Q: What does r2SCAN give for Al2 B2 O7 Sn1 [R32]?
A: The EFG Vzz (Al) is -3.04 ×10²¹ V/m², the ηQ(Al) is 0.00, the magnitude of the Al quadrupole coupling constant is 10.8 MHz, the max. NQR freq. (Al) is 3.23 MHz, the EFG Vzz (Sn) is -4.93 ×10²¹ V/m² and the ηQ(Sn) is 0.00.

Task: estimate the r2SCAN+rVV10 result for hexagonal LaCl3.
Answer: elastic constant C11 51.7 GPa, elastic constant C12 22.0 GPa, elastic constant C13 33.3 GPa, elastic constant C33 76.4 GPa and elastic constant C44 28.7 GPa

Q: What does r2SCAN with HSE06 band edges give for Nb3Ni on top of a-HfO2 (remark: a learned potential made the glass; doubtful)?
A: The p-type Schottky barrier height is 4.069 eV.

Q: What does r2SCAN give for Cu4 Rb2 S9 Y4 [C2/m]?
A: The n(Rb 4p) per atom summed over filled states is 6.0, the normalized first moment of the occupied Rb 4p projected density of states about the VBM is -10.84 eV, the n(Y 4d) per atom summed over filled states is 1.9, the n(Cu 3d) per atom summed over filled states is 9.7, the normalized first moment of the occupied Cu 3d projected density of states about the VBM is -1.84 eV and the n(S 3p) per atom summed over filled states is 4.9.

Q: What does r2SCAN+U give for gadolinite-(Y) (Y2Be2FeSi2O10)?
A: The Bader volume averaged over Y sites is 12.4 Å^3, the Bader volume averaged over Be sites is 1.3 Å^3, the Bader volume averaged over Fe sites is 10.0 Å^3, the Bader volume averaged over Si sites is 2.7 Å^3 and the Bader volume averaged over O sites is 13.4 Å^3.

Task: estimate the r2SCAN result for F2 O4 Pb2 S1 [C2/c].
Answer: elastic constant C46 0.8 GPa

Task: estimate the HSE06 result for Mo1 O8 P2 Sr1 [P-1].
Answer: theoretical Eg 2.48 eV

When CuGaS2 (I-42d) is measured, the size of the birefringence is 0.0057 (ne < no) and the refractive index is 2.67 (chalcopyrite).
Q: What does an independent-particle absorption spectrum (r2SCAN+rVV10, shifted to HSE06's gap) give for chalcopyrite CuGaS2?
A: The theoretical blueshift of the optical absorption onset from the electronic band gap is 0.12 eV, the refractive-index anisotropy at 589 nm is 0.005 and the index of refraction at 589 nm is 2.80.

Q: What does r2SCAN give for YIr2Al5 [Immm]?
A: The ε2 at 3 eV excluding the intraband (Drude) term is 9.8 and the ε2 at 5 eV excluding the intraband (Drude) term is 8.4.

Q: What does r2SCAN+U give for Cl4 Co1 F2 K2 [C2/m]?
A: The electron effective mass m* is 3.50 m_e.

Task: estimate the HSE06 result for C6H8Cl2N4S2 [P2_1/c].
Answer: theoretical Eg 3.51 eV

Q: What does r2SCAN with HSE06 band edges give for O_i in Cd3 Mg1 O4 [P-43m]?
A: The N_unpaired (q = +1) is 1 and the N_unpaired (q = 0) is 0.00.

Task: estimate the PBEsol result for Ta8 Ti1(110) surface [I4/mmm] (13.9 Å film).
Answer: work function φ 4.88 eV

Task: estimate the r2SCAN+rVV10 result for Ag1 Cl8 K1 Pu2 [P2/m].
Answer: average volume per atom 29.4 Å^3/atom

Task: estimate the r2SCAN+rVV10 result for 1L ZrS3/Au(111).
Answer: work of separation without relaxation 0.584 J/m^2, vertical separation dz at the interface 2.84 Å, contact work function 5.211 eV and vacuum level shift on adding the 2D layer -0.418 eV

Task: estimate the r2SCAN result for Fe3 Ge4 Ir1 La2 [P-4m2].
Answer: N(EF) with SOC 0.40 per eV per atom